DFT results

* Ba4YNb3O12 (space group Im-3m): r²SCAN field gradient's asymmetry (Nb) 0.00, quadrupole coupling size (Nb) 96.3 MHz, highest NQR line (Nb) 16.1 MHz
* CuIn2LiTe4 (space group I-4, No. 82): r2SCAN+rVV10 field gradient's asymmetry (Te) 0.53
* B2Eu3Pt7 (space group R-3m, No. 166): r²SCAN field gradient's asymmetry (B) 0.00
* FeRu (space group P4/mmm, No. 123), 99Ru Mössbauer parameters: r²SCAN field gradient's asymmetry (Ru) 0.00
* skutterudite P12PrRu4: r²SCAN field gradient's asymmetry (P) 0.60
* Br12Ge3InRb4 (space group Im-3m, No. 229): r2SCAN+rVV10 field gradient's asymmetry (Ge) 0.00, quadrupole coupling size (Ge) 14.2 MHz, highest NQR line (Ge) 2.36 MHz
* CoIrPtRh (space group P4mm, No. 99): r²SCAN field gradient's asymmetry (Co) 0.00
* Pt3RhSb4 (space group P2/m, No. 10): r²SCAN field gradient's asymmetry (Rh) 0.18
* SrY (space group P4/nmm): r²SCAN field gradient's asymmetry (Sr) 0.00, field gradient's asymmetry (Y) 0.00
* CoCu6O8 (space group Fm-3m, No. 225): r2SCAN+U field gradient's asymmetry (O) 0.00, quadrupole coupling size (O) 5.76 MHz, highest NQR line (O) 1.73 MHz
* cubic potassium hexachlororhenate: r2SCAN+rVV10 field gradient's asymmetry (Cl) 0.01, quadrupole coupling size (Cl) 27.0 MHz, highest NQR line (Cl) 13.5 MHz